Calculated properties

Formula & Symmetry & Functional & Energy above hull [meV/atom] & Cohesive energy [eV/atom] & Density [g/cm³] & Formation energy with spin-orbit coupling [eV/atom] \\
\hline
CaPu(BO3)2 & R-3 & r²SCAN & 52 & 6.55 & 5.46 & -3.092 \\